DFT results

Nb3SSe [Cmcm]; rev-vdW-DF2; E_form: -0.74 eV/atom
Cu2SeBr3 [C2/m]; r2SCAN+rVV10; g(EF): 0.43 per eV per atom